Simulation summary

monoclinic Si₅C₂Sn₃ (Cm)
functional: GGA-PBEsol
average volume per atom: 18.5 Å3/atom

orthorhombic intermetallic BaIn₂Ga (Amm2)
functional: r²SCAN
color coordinate L*: 84
a* value: -2
yellowness (b*): -1
chroma (C*_ab): 2

tetragonal SrCaCu₂F₈ (strontium calcium copper fluoride) (I-4)
functional: r²SCAN and HSE06
elastic modulus c11: 138 GPa
elastic modulus c12: 90.1 GPa
elastic modulus c13: 54.0 GPa
elastic modulus c33: 72.5 GPa
elastic modulus c44: 25.0 GPa
elastic modulus c66: 51.0 GPa

hexagonal intermetallic CaBi (P6₃/mmc)
functional: PBEsol + SOC
Drude plasma frequency: 4.3 eV
square root of the mean-square Fermi velocity: 0.96 ×10⁶ m/s
logarithmic average phonon frequency ω_log: 11 meV
α²F(ω)/ω-weighted RMS phonon energy: 13 meV
EPC constant λ × second moment of the phonon energy ⟨ω²⟩: 42 meV²
median phonon energy weighted by α²F(ω)/ω: 9.7 meV